Crystal  Space group  Theory  Result
Mg2Zr6CN7  Fm-3m  r2SCAN  unit-cell volume (Z = 4) 757.1 Å³; volume per atom 11.83 Å³
HfN (hafnium(III) nitride)  P63/mmc, no. 194  PBE  volume of the unit cell (4 atoms) 46.72 Å³; volume per atom 11.68 Å³